Computed values

* NpLaCl6 in #174, 237Np nuclear gamma resonance (NGR) spectrum: r2SCAN Np Mössbauer shift δ (w.r.t. NpAl2) 35 mm/s
* K2GaNpCl6 in R3, 237Np Mössbauer spectrum: r2SCAN Np Mössbauer shift δ (w.r.t. NpAl2) 29 mm/s